First-principles data

Task: estimate the r²SCAN+rVV10 result for tetragonal TlS (space group I4/mcm).
Answer: volume of the conventional unit cell (Z = 8) 412.8 Å³